Simulation summary

According to r2SCAN+rVV10, ScSnSe3 (Cmc21) has a DOS at EF with SOC of 0.18 per eV per atom. At the HSE06 level, ordered Mo0.375W0.625 (No. 5) (at the lattice parameters of Nb3W5) shows an average DOS within approximately ±0.2 eV of the Fermi level of 0.350 states/eV per atom. At the r2SCAN+rVV10 level, TiSi(001) covered by Al(001) (remark: this method failed its lab check) shows a work of separation W_sep of 2.33 J/m2, a work of adhesion (capped at twice the metal surface energy) of 2.33 J/m2 and an equilibrium wetting angle θeq of 18 deg. At the r2SCAN+rVV10 and r2SCAN level, BaSrMgBi2 (No. 36) shows a most intense Raman peak of 57 1/cm, a percent of the area under the Raman spectrum due to the strongest band of 20, an absolute Raman efficiency of the dominant peak of 2200 ×10⁻⁹ per cm per sr, a sum of the scattering efficiencies of all Raman lines of 11000 ×10⁻⁹ per cm per sr and an average electronic contribution to the dielectric constant of 10.24.